DFT results

| crystal | space group | method | result |
|---|---|---|---|
| Mo24Se31 | P-1 | r²SCAN | volume of the conventional unit cell (Z = 1) 1207 Å³ |
| rhombohedral Sc₄Pt₃ intermetallic | R3̄, #148 | r²SCAN | volume of the conventional unit cell (hexagonal axes) 787.9 Å³; number of atoms in the cell 42 |
| hexagonal Cd1 Cs1 O12 S3 Sb1 | P6₃, #173 | PBEsol | volume of the unit cell 597.6 Å³; number of atoms in the cell 36; volume per atom 16.60 Å³ |
| trigonal Ge1 Mn3 O5 | P3̄1m, #162 | r²SCAN+U | volume of the unit cell (18 atoms) 260.5 Å³ |
| monoclinic Ba2 Se3 Sr4 Te3 | C2/m, #12 | PET-OMat-S (machine-learned potential) | cell volume V 880.1 Å³; number of formula units Z 2; volume per atom 36.67 Å³ |
| TiTaGe2Si2 | F222 | LDA | volume of the unit cell 349.7 Å³; number of atoms in the cell 24; volume per atom 14.57 Å³ |
| orthorhombic cadmium antimonide CdSb₂ | Pna2₁, #33 | r²SCAN | unit cell volume 432.2 Å³; number of formula units Z 4; volume per atom 36.02 Å³ |
| Sc3NiCu2Al3 | P-62m | MS-B86bl | volume of the unit cell (Z = 1) 148.6 Å³ |
| orthorhombic cesium lithium antimonide CsLi₂Sb | Pmmn, #59 | r²SCAN+rVV10 | cell volume 250.6 Å³; number of formula units Z 2 |
| hexagonal scandium nickel telluride Sc₆NiTe₂ | P6̄2m, #189 | SevenNet-l3i5 (machine-learned potential) | volume of the conventional unit cell 196.4 Å³; number of formula units Z 1 |
| tetragonal FeCu₂Al₄ intermetallic | I4/mmm, #139 | MACE-MPA-0 (machine-learned potential) | volume of the unit cell 194.7 Å³; number of atoms in the cell 14 |
| orthorhombic scandium rhodium silicide ScRhSi₂ | Pnma, #62 | PBE | cell volume V (16 atoms) 245.0 Å³; volume per atom 15.31 Å³ |
| Heusler ScPd2Sn | Fm-3m | SCAN+rVV10 | conventional cell volume (Z = 4) 275.1 Å³ |
| monoclinic C₁₁H₁₆NO₅P | P2₁, #4 | r²SCAN+rVV10 | volume of the unit cell (Z = 2) 622.9 Å³; volume per atom 9.160 Å³ |
| Sc2Ni3Zn | P63/mmc | r²SCAN+rVV10 | cell volume 166.9 Å³; number of atoms in the cell 12 |
| Cs2KHoCl6 | Fm-3m | PBEsol | cell volume (Z = 4) 1355 Å³ |